- GaNi3Te2 [P6_3/mmc, #194]: r2SCAN+rVV10 density of states at the Fermi level 0.61 per eV per atom
- Cu2La2Ba4O9 [P-4n2, #118]: r2SCAN shifted to the HSE06 gap real part of the refractive index at 589 nm with the electric field perpendicular to c 2.01, c-axis refractive index at 589 nm 2.36
- V3NbO10(102) surface [P-4m2, #115], top layer O (out of VO), then O (out of NbO3), half a layer of O, VO2 (out of VO3), V and VO, from the bulk band edges: r2SCAN+rVV10 surface electron affinity 6.5 eV
- Hf2ZrS3Se3 [P3m1, #156], with the lattice vectors of ZrPt2S3Se3: r2SCAN+D3(BJ) lowest optical phonon frequency at Γ (imaginary shown as negative) 35.18 cm⁻¹
- In2S5 [Cc], at 300 K: r2SCAN+rVV10 single-grain lattice thermal conductivity κl (a axis, 100 nm grain) 0.98 W m⁻¹ K⁻¹, intragrain lattice thermal conductivity along b for a grain size of 100 nm 0.42 W m⁻¹ K⁻¹, single-grain lattice thermal conductivity κl (c axis, 100 nm grain) 0.66 W m⁻¹ K⁻¹
- PtRb2TeSe [Imm2, #44]: r2SCAN+rVV10 atomic volume 32 Å^3/atom
- BaTaH7 [P21]: r2SCAN Vzz at the Ba nucleus -6.63 ×10²¹ V/m², ηQ(Ba) 0.60, magnitude of e²qQ/h at the Ba site 37.8 MHz, frequency of the uppermost Ba NQR line 20.0 MHz, Vzz at the Ta nucleus -20.7 ×10²¹ V/m², ηQ(Ta) 0.34
- BaMn2F6 [P-31m]: r2SCAN+U mean net atomic charge of Ba from Bader analysis 1.76 e, mean net atomic charge of Mn from Bader analysis 1.64 e, mean net atomic charge of F from Bader analysis -0.84 e